Calculated properties

| formula | space group | theory | calculated largest eigenvalue gap in the neighborhood of the Fermi level [eV] | calculated HOMO-LUMO gap [eV] |
|---|---|---|---|---|
| MgCd₂Zn₃Te₆ | Pm | r2SCAN | 1.478 | 1.478 |